Calculated properties

La4Ir3Ga16 in P4/mmm | r2SCAN | n(La 5d) per atom summed over filled states 2.5 | lanthanum 5d band centre (filled states only, Fermi level at zero) -2.69 eV | n(La 4f) per atom summed over filled states 0.2 | lanthanum 4f band centre (filled states only, Fermi level at zero) -1.55 eV | n(Ir 5d) per atom summed over filled states 8.0 | iridium 5d band centre (filled states only, Fermi level at zero) -2.96 eV
Ac2MnO6Zn in No. 12 | r²SCAN+U | n(Zn 3d) per atom summed over filled states 9.9 | VBM-referenced center of mass of the occupied Zn 3d partial DOS -4.62 eV | n(Mn 3d) per atom summed over filled states 4.8 | VBM-referenced center of mass of the occupied Mn 3d partial DOS -3.61 eV | n(Ac 6d) per atom summed over filled states 1.1 | VBM-referenced center of mass of the occupied Ac 6d partial DOS -2.65 eV
As2GdNi2 in No. 139 | r2SCAN | n(Gd 5d) per atom summed over filled states 2.3 | n(Gd 4f) per atom summed over filled states 7.1 | gadolinium 4f band centre (filled states only, Fermi level at zero) -5.68 eV | n(Ni 3d) per atom summed over filled states 8.9 | nickel 3d band centre (filled states only, Fermi level at zero) -2.20 eV | n(As 4s) per atom summed over filled states 1.6
Co3TaTi2 in No. 74 | r2SCAN | n(Ti 3d) per atom summed over filled states 2.9 | titanium 3d band centre (filled states only, Fermi level at zero) -2.28 eV | n(Ta 5d) per atom summed over filled states 4.2 | tantalum 5d band centre (filled states only, Fermi level at zero) -2.71 eV | n(Co 3d) per atom summed over filled states 7.7 | cobalt 3d band centre (filled states only, Fermi level at zero) -2.69 eV
C22H26Br2CuN2O4 in No. 2 | r²SCAN+rVV10 | n(N 2p) per atom summed over filled states 3.3 | VBM-referenced center of mass of the occupied N 2p partial DOS -6.15 eV | n(H 1s) per atom summed over filled states 0.6 | VBM-referenced center of mass of the occupied H 1s partial DOS -5.37 eV | n(Cu 3d) per atom summed over filled states 9.3 | VBM-referenced center of mass of the occupied Cu 3d partial DOS -2.74 eV
NSe3Te4Y8 in No. 166 | r²SCAN+rVV10 | n(Y 4d) per atom summed over filled states 2.0 | yttrium 4d band centre (filled states only, Fermi level at zero) -3.10 eV | n(N 2p) per atom summed over filled states 4.1 | nitrogen 2p band centre (filled states only, Fermi level at zero) -4.10 eV | n(Te 5s) per atom summed over filled states 1.6 | tellurium 5s band centre (filled states only, Fermi level at zero) -12.46 eV
ClO2PbPr in No. 11 | r2SCAN | n(Pb 6s) per atom summed over filled states 1.8 | VBM-referenced center of mass of the occupied Pb 6s partial DOS -5.63 eV | n(Pb 6p) per atom summed over filled states 1.1 | VBM-referenced center of mass of the occupied Pb 6p partial DOS -2.29 eV | n(Pr 5d) per atom summed over filled states 1.3 | VBM-referenced center of mass of the occupied Pr 5d partial DOS -2.81 eV
LaPtAlSi2 in I4mm | r2SCAN | n(La 5d) per atom summed over filled states 2.2 | lanthanum 5d band centre (filled states only, Fermi level at zero) -3.12 eV | n(La 4f) per atom summed over filled states 0.2 | lanthanum 4f band centre (filled states only, Fermi level at zero) -1.87 eV | n(Pt 5d) per atom summed over filled states 8.9 | platinum 5d band centre (filled states only, Fermi level at zero) -4.65 eV